Computed values

TaFeBa$_{4}$O$_{8}$ in No. 65 by r²SCAN+U -> K/μ 2.10, longitudinal wave velocity 5.15 km/s, transverse speed of sound 2.78 km/s, average elastic wave velocity v$_{m}$ 3.10 km/s, Θ$_{D}$ 368 K, minimum phonon thermal conductivity 0.94 W/(m K)
W$_{3}$V$_{3}$Si$_{2}$ in No. 155 by DFT-r2SCAN (remark: metallic, and in good metals electrons carry most of the heat) -> K/μ 1.67, longitudinal wave velocity 6.33 km/s, transverse speed of sound 3.65 km/s, average elastic wave velocity v$_{m}$ 4.06 km/s, Θ$_{D}$ 504 K, minimum phonon thermal conductivity 1.3 W/(m K)
TiMnTe$_{3}$ in No. 148 by r²SCAN+rVV10 -> K/μ 1.95, longitudinal wave velocity 3.68 km/s, transverse speed of sound 2.03 km/s, average elastic wave velocity v$_{m}$ 2.26 km/s, Θ$_{D}$ 226 K, minimum phonon thermal conductivity 0.49 W/(m K)
PtHfCa in No. 129 by DFT-r2SCAN (remark: metallic, and in good metals electrons carry most of the heat) -> K/μ 2.63, longitudinal wave velocity 3.50 km/s, transverse speed of sound 1.76 km/s, average elastic wave velocity v$_{m}$ 1.97 km/s, Θ$_{D}$ 200 K, minimum phonon thermal conductivity 0.45 W/(m K)
AuPb2 in I4/mcm by DFT-r2SCAN (remark: metallic, and in good metals electrons carry most of the heat) -> K/μ 5.44, longitudinal wave velocity 2.47 km/s, transverse speed of sound 0.95 km/s, average elastic wave velocity v$_{m}$ 1.08 km/s, Θ$_{D}$ 108 K, minimum phonon thermal conductivity 0.28 W/(m K)
NiCuP in P4/nmm by DFT-r2SCAN (remark: metallic, and in good metals electrons carry most of the heat) -> K/μ 4.49, longitudinal wave velocity 5.38 km/s, transverse speed of sound 2.23 km/s, average elastic wave velocity v$_{m}$ 2.52 km/s, Θ$_{D}$ 327 K, minimum phonon thermal conductivity 1.0 W/(m K)
GaNbIr$_{2}$ in No. 123 by DFT-r2SCAN (remark: metallic, and in good metals electrons carry most of the heat) -> K/μ 2.11, longitudinal wave velocity 5.32 km/s, transverse speed of sound 2.87 km/s, average elastic wave velocity v$_{m}$ 3.20 km/s, Θ$_{D}$ 388 K, minimum phonon thermal conductivity 1.0 W/(m K)
Sr4Pt9Al13 in P-6m2 by DFT-r2SCAN (remark: metallic, and in good metals electrons carry most of the heat) -> K/μ 2.67, longitudinal wave velocity 4.50 km/s, transverse speed of sound 2.25 km/s, average elastic wave velocity v$_{m}$ 2.52 km/s, Θ$_{D}$ 283 K, minimum phonon thermal conductivity 0.71 W/(m K)